Computed values

At the r2SCAN level, AlSmSrO4 (I4mm) shows a mean Bader effective charge Q_B of Sr of 1.57 e, a mean Bader effective charge Q_B of Sm of 2.15 e, a mean Bader effective charge Q_B of Al of 2.59 e and a mean Bader effective charge Q_B of O of -1.58 e.

According to r2SCAN, Au2BaSi2 (P4/nmm) has a mean Bader effective charge Q_B of Ba of 1.29 e, a mean Bader effective charge Q_B of Au of -0.95 e and a mean Bader effective charge Q_B of Si of 0.31 e.

According to r2SCAN, MoPd4Pt4 (I4/mmm) has a mean Bader effective charge Q_B of Mo of 1.26 e, a mean Bader effective charge Q_B of Pd of -0.05 e and a mean Bader effective charge Q_B of Pt of -0.26 e.

At the r2SCAN level, BiMg5 (R32) shows a mean Bader effective charge Q_B of Mg of 0.51 e and a mean Bader effective charge Q_B of Bi of -2.57 e.

According to r2SCAN, GaCu2Ba2F12 (P-1) has a mean Bader effective charge Q_B of Ba of 1.77 e, a mean Bader effective charge Q_B of Cu of 1.60 e, a mean Bader effective charge Q_B of Ga of 2.20 e and a mean Bader effective charge Q_B of F of -0.75 e.

At the r²SCAN+rVV10 level, BiZrY (P4/nmm) shows a mean Bader effective charge Q_B of Y of 1.45 e, a mean Bader effective charge Q_B of Zr of 0.50 e and a mean Bader effective charge Q_B of Bi of -1.95 e.

At the r2SCAN level, WBi14O24 (I4/m) shows a mean Bader effective charge Q_B of Bi of 1.93 e, a mean Bader effective charge Q_B of W of 2.49 e and a mean Bader effective charge Q_B of O of -1.23 e.

At the r²SCAN+rVV10 level, CeCs2S2Br2 (I4/mmm) shows a mean Bader effective charge Q_B of Cs of 0.83 e, a mean Bader effective charge Q_B of Ce of 1.97 e, a mean Bader effective charge Q_B of S of -1.08 e and a mean Bader effective charge Q_B of Br of -0.74 e.

At the r²SCAN+U level, Ba4CoOs2O12 (R-3m) shows a mean Bader effective charge Q_B of Ba of 1.62 e, a mean Bader effective charge Q_B of Co of 1.47 e, a mean Bader effective charge Q_B of Os of 2.70 e and a mean Bader effective charge Q_B of O of -1.11 e.

According to r2SCAN, Al3PtY10 (P6_3/mmc) has a mean Bader effective charge Q_B of Y of 1.03 e, a mean Bader effective charge Q_B of Pt of -3.15 e and a mean Bader effective charge Q_B of Al of -2.11 e.

According to r2SCAN, Mn6NiRh5 (Immm) has a mean Bader effective charge Q_B of Mn of 0.78 e, a mean Bader effective charge Q_B of Ni of -0.38 e and a mean Bader effective charge Q_B of Rh of -0.86 e.

According to r²SCAN+rVV10, AgCs2GeCl5 (Cmc2_1) has a mean Bader effective charge Q_B of Cs of 0.86 e, a mean Bader effective charge Q_B of Ag of 0.55 e, a mean Bader effective charge Q_B of Ge of 1.17 e and a mean Bader effective charge Q_B of Cl of -0.69 e.

At the r2SCAN level, Pt9Fe2W (P4/mmm) shows a mean Bader effective charge Q_B of W of 1.44 e, a mean Bader effective charge Q_B of Fe of 1.01 e and a mean Bader effective charge Q_B of Pt of -0.38 e.

According to r2SCAN, MnTi3C2As2 (P3m1) has a mean Bader effective charge Q_B of Ti of 1.60 e, a mean Bader effective charge Q_B of Mn of 0.97 e, a mean Bader effective charge Q_B of C of -1.84 e and a mean Bader effective charge Q_B of As of -1.03 e.

According to r2SCAN, Sc2ZrRu3Ge3 (Amm2) has a mean Bader effective charge Q_B of Sc of 1.58 e, a mean Bader effective charge Q_B of Zr of 1.65 e, a mean Bader effective charge Q_B of Ru of -0.81 e and a mean Bader effective charge Q_B of Ge of -0.80 e.

According to r2SCAN, K2H2Se (C2/c) has a mean Bader effective charge Q_B of K of 0.79 e, a mean Bader effective charge Q_B of H of -0.03 e and a mean Bader effective charge Q_B of Se of -1.52 e.